Computed values

C₁₂H₁₂N₂S₂ in P-1, under 3 GPa by rVV10 => orientationally averaged effective hole mass (harmonic average) 1.526 m_e
PbTh(PO4)2 in P-1 by r²SCAN => mean atomic volume 12.8 Å^3/atom
amorphous ZrSiO4, Y on Zr's site, mean over sites by HSE (remark: this method missed its lab check; a learned potential made the glass; only 1 of 6 sites gave a value) => vertical level position in the gap measured from EV, charge change -1 to 0 0.12 eV, E_CBM − ε_vert(-1→0) 5.56 eV
HfNBr in Pmmn by r²SCAN+rVV10 => hole DOS effective mass 1.3 m_e, effective density of states in the valence band at 300 K 3.8e+19 per cm³, energy separation between the two highest valence bands 0.64 eV
InAuGeSe₃ in Cmcm by r²SCAN => mean atomic volume 24.2 Å^3/atom
CuLaSbO in P4/nmm by r²SCAN => principal component of the electric field gradient at the lanthanum site 7.77 ×10²¹ V/m², EFG asymmetry parameter η at the La site 0.00, size of the La NMR quadrupolar coupling CQ 38.7 MHz, La NQR frequency ν_NQR (highest line) 8.29 MHz, principal component of the electric field gradient at the copper site 0.87 ×10²¹ V/m², EFG asymmetry parameter η at the Cu site 0.00
Rb₂(C₆HO₄Cl₂)₂(C₆H₂O₄Cl₂)·6H₂O in P-1 by r²SCAN+rVV10 => principal component of the electric field gradient at the rubidium site -3.24 ×10²¹ V/m², EFG asymmetry parameter η at the Rb site 0.88, size of the Rb NMR quadrupolar coupling CQ 10.5 MHz, Rb NQR frequency ν_NQR (highest line) 5.87 MHz
cobalt trifluoride in C2/m by HSE => computed bandgap 4.14 eV
Al₂Ag₂Te₃S in C2 by r²SCAN => optical dielectric constant calculated with r2SCAN 7.10
TiTaMo₂ intermetallic in Fm-3m by r²SCAN => computed E_gap with SO coupling 0.00 eV
Ge₅Te₆ in R-3m, neutral Te vacancy, Te-rich by r²SCAN+rVV10 => E_form 0.87 eV
As substituting for Ge at the Al(001)/Ge(001) interface, 1.55·10¹⁴ at./cm² by HSE (remark: an idealized interface; the same calculation in r2SCAN failed its lab check) => ΔSBH for electrons (doped − undoped) -0.03 eV
Li2PaZrS4 in P2/m by r²SCAN => D(EF) with spin-orbit interaction 0.43 per eV per atom
GaGeSe in R-3m by HSE06+D3 => computed direct band gap 1.00 eV, computed E_gap with SO coupling 0.96 eV, volumetric mass density 5.25 g/cm³, energy relative to the most stable decomposition products 11 meV per atom
BaZrPd₂Sb₂ (barium zirconium palladium antimonide) in P-3m1 by MS-PBEl => mean atomic volume 24.8 Å^3/atom
Nb2Rh6B in Fm-3m by r²SCAN => principal component of the electric field gradient at the niobium site 0.00 ×10²¹ V/m², principal component of the electric field gradient at the rhodium site -2.17 ×10²¹ V/m², EFG asymmetry parameter η at the Rh site 0.00, principal component of the electric field gradient at the boron site 0.00 ×10²¹ V/m²
GaY₆P₂S₃ in C2/m by r²SCAN => (ρλ)_max (worst transport axis) 34.6 ×10⁻¹⁶ Ω m²
CoSi2 on Si(110), with segregated S by r²SCAN => interfacial energy per unit area (γ_int) 1.00 J/m2
double perovskite ScSr₂SbO₆ in P2₁/c, F replacing O, Wyckoff 4e, fractional coordinates (0.2, 0.01, 0.26), defect formation energy minimized over allowed chemical potentials by r²SCAN with HSE06 band edges => formation energy ΔEf with the Fermi level at the center of the bandgap 0.74 eV
C₆H₂₀CuN₁₀ in P-1 by r²SCAN+rVV10 => energy above the convex hull 189 meV per atom, cohesion energy 4.01 eV per atom, volumetric mass density 1.65 g/cm³
LaAg₅F₈ (lanthanum silver fluoride) in I-4m2 by PET-MAD-S 1.6 (machine-learned potential) => bulk modulus K 69 GPa
SrZnF4 in I41/a by r²SCAN => Fröhlich coupling constant α for electrons 5.34, binding energy of the electron polaron 210 meV, polaronic electron mass 2.6 m_e, Fröhlich polaron coupling constant for holes 17.0, average ħω_LO 36 meV
RbKNaSb (rubidium potassium sodium antimonide) in P6₃mc by GGA-PBEsol => orientationally averaged effective hole mass (harmonic average) 0.678 m_e, GH 9.11 GPa, Hill Young's modulus EH 22.58 GPa, c11 30.32 GPa, c12 9.15 GPa
FePtSe₄ (iron platinum selenide) in C2/m by r²SCAN+rVV10 => (ρλ)_max (worst transport axis) 56.0 ×10⁻¹⁶ Ω m²